Within r2SCAN+rVV10, GaBa₈N₂ (C2/m) is found to have a N(EF) of 0.37 per eV per atom.
Within r2SCAN+rVV10, In₅Te₃ (Cmcm) is found to have a minimum indium–tellurium bond distance d_min of 3.04 angstrom.
TiCrS₃ (R3̄) was studied in r2SCAN meta-GGA, where its Cr atomic magnetic moment μ(Cr) equals 2.91 μB, its Ti atomic magnetic moment μ(Ti) equals 0.67 μB and its S atomic magnetic moment μ(S) equals -0.06 μB.
Zn₂BeS₃ (Imm2) was studied in DFT (PBEsol), where its mass per unit volume equals 3.763 g/cm^3, its mean nearest-neighbor separation equals 2.171 angstrom, its length of lattice vector a equals 3.651 angstrom, its unit-cell parameter b equals 10.96 angstrom, its c-axis length equals 5.203 angstrom and its average Be-site bond length (4 nearest neighbors) equals 2.120 angstrom.
RhLaCaGe₂ (C2/m) was studied in r2SCAN meta-GGA, where its E_f equals -0.87 eV atom⁻¹.
Within MACE-MPA-0 (machine-learned potential), In₂Rh (Cmc2₁) is found to have a lowest q = 0 optical phonon frequency ν_opt (minus sign if imaginary) of 34.54 cm-1.
Within r2SCAN+rVV10, TbPbRbBr₆ (P3̄1c) (remark: 4f levels left out) is found to have an E_hull of 35 meV atom⁻¹ and a mass per unit volume of 4.45 g/cm^3.
Ge(BF4)2 (C2/m) was studied in r2SCAN+rVV10, where its energy separation ΔE to the next valence band equals 0.81 eV.
Within r2SCAN+rVV10, MnAgCsTe₃ (P2₁/m) is found to have a DOS at the Fermi level (SOC included) of 0.41 per eV per atom.
Pd₂MgSc₂ (P4/mbm) was studied in r2SCAN meta-GGA, where its mean Bader effective charge QB of Sc equals 1.56 e, its mean Bader effective charge QB of Mg equals 1.26 e and its mean Bader effective charge QB of Pd equals -2.19 e.
Within r2SCAN meta-GGA, In₅Mn₂Ti₄ (P2/m) is found to have a ħω_p of 2.44 eV, a r.m.s. Fermi speed of 2.87 ×10⁵ m/s, a ρλ of 25.5 ×10⁻¹⁶ Ω m², a lowest Drude plasma frequency of 1.05 eV, a largest principal plasma frequency of 3.67 eV and a figure of merit ρλ along the optimal transport axis of 11.7 ×10⁻¹⁶ Ω m².
Ru₅VTi₆ (Immm) was studied in r2SCAN meta-GGA, where its E_f equals -0.71 eV atom⁻¹.